DFT results

MACE-MPA-0 (machine-learned potential) predicts that HfMo3C2N2 in P-3m1 has a conventional cell volume (8 atoms) of 87.22 Å³ and a volume per atom of 10.90 Å³. MS-PBEl predicts that tetragonal AuFRaS in P4/nmm, tetragonal has a conventional cell volume of 178.1 Å³ and a number of atoms in the cell of 8.